- Na2IrF6 [P-31m], at 5 GPa: DFT-r2SCAN largest on-site spin moment 0.598 μB
- NiLa₂S₄ [Fmmm, no. 69]: MN15-L largest on-site spin moment 1.129 μB
- NbFePbBaO₆ [F4̄3m, no. 216]: DFT (LDA) largest on-site spin moment 3.714 μB
- HgMnF₂ [C2/m, no. 12], +3% biaxial strain parallel to (001): DFT-PBEsol largest on-site spin moment 4.441 μB, average in-plane stress (tensile positive) 2.615 GPa
- Ti₂VS₃Se₃ [P3m1, no. 156]: HISS largest on-site spin moment 1.840 μB
- CuFeAg₂P₂O₈ [P4̄, no. 81]: optPBE-vdW largest on-site spin moment 3.677 μB
- NbCr2Se6 [C2/m]: DFT-HSE06 largest on-site spin moment 3.035 μB
- BiRuBa₂O₆ [Fm3̄m, no. 225]: AM05 (remark: not the ground state) largest on-site spin moment 1.482 μB